1. HfTi2N3 in Immm: r2SCAN meta-GGA plasma energy 7.0 eV, root mean square Fermi speed 0.70 ×10⁶ m/s, states of both spins at Fermi level 0.40 per eV per atom, electron phonon coupling lambda 0.81, transport electron phonon coupling 1.10, phonon energy below which half of the transport coupling lies 24 meV